DFT results

Formula & Symmetry & System & Theory & Remark & Result \\
\hline
Al$_2$Ag$_4$La & I4/mmm, #139 & - & r2SCAN meta-GGA & - & bulk modulus 94 GPa \\
Al$_2$ZnTe$_4$ & I$\bar{4}$, #82 & antisite zinc on the aluminum sublattice, site 2b at 0 0 0.5 & r2SCAN+rVV10 with HSE06 band edges & - & transition level above valence band (0/-1) 0.09 eV; transition level below conduction band (0/-1) 2.35 eV \\
OsSm$_3$ & Pnma, #62 & - & r2SCAN meta-GGA & - & logarithmic mean energy of the phonons that couple in r2SCAN 7.8 meV; London penetration depth without defects in r2SCAN 118 nm; coherence length without defects in r2SCAN 681 nm; product of λ and the phonons' mean square energy 41 meV² \\
ZrFeCl$_6$ & C2/c, #15 & - & r2SCAN+U+rVV10 & - & energy above hull 0.0 meV/atom; density 2.98 g/cm³ \\
La$_5$CaP$_6$ & C2/m, #12 & - & r2SCAN+rVV10 & - & nearest neighbours (La–P) 2.99 Å; nearest neighbours (Ca–P) 3.03 Å \\
CrGaO$_3$ (11$\bar{2}$3) & R3c, #161 & - & r2SCAN meta-GGA & may be polar & surface energy 1.87 J/m² \\
Sn$_5$In & Cmmm, #65 & - & DFT-LDA & doubtful & density of states within about 0.2 eV of the Fermi level 0.500 states/eV per atom \\
Pmc2$_1$ AlGaN$_2$(100) [wurtzite (11-20)] covered by P4$_2$/mnm Ti$_2$N(110) & - & - & r2SCAN+rVV10 & this method failed a lab check: work of separation & work of separation 3.33 J/m² \\
MgBaSi & Pnma, #62 & conduction electrons & HSE06+SOC & - & Seebeck coefficient at 300 K (doping 1e+18 per cm³) -470 μV/K; Seebeck coefficient at 300 K (doping 1e+19 per cm³) -272 μV/K; Seebeck coefficient at 300 K (doping 1e+20 per cm³) -96 μV/K; Seebeck coefficient at 300 K (doping 1e+21 per cm³) -34 μV/K \\
Mn$_3$Co$_2$O$_8$ & Pmn2$_1$, #31 & - & r2SCAN+U and PBEsol+U & - & largest longitudinal e 0.30 C/m²; largest longitudinal d 1.7 pC/N; largest shear d 3.0 pC/N; size of hydrostatic d 1.2 pC/N; largest longitudinal g 16.3 mV m/N; largest thickness coupling k2 0.4 % \\
Pd$_3$Sc$_2$Mg (110) & P4/mmm, #123 & 9.3 Å film & r2SCAN meta-GGA & - & surface energy 1.25 J/m² \\
ThCaB$_4$C$_2$ (0001) & R$\bar{3}$m, #166 & - & r2SCAN meta-GGA & - & surface energy 1.26 J/m² \\
Tm(HCO$_2$)$_3$ & R3m, #160 & - & r2SCAN meta-GGA & - & largest Pockels coefficient 2.72 pm/V; largest n3r 14.0 pm/V; largest n3r over the permittivity along the field 1.83 pm/V \\
CrCa$_2$SrF$_8$ & Pmmm, #47 & - & r2SCAN+U & - & formation energy -3.80 eV per atom \\
GaCdAgTe$_3$ & Cc, #9 & - & PET-OMAD-S+D3(BJ) (machine-learned potential) & - & bulk modulus 50 GPa \\
Zn$_2$Au$_5$Ca$_4$ & P2/m, #10 & - & r2SCAN meta-GGA & - & reflectance (450 nm) 57 %; reflectance (550 nm) 57 %; reflectance (633 nm) 60 %; reflectance (650 nm) 61 % \\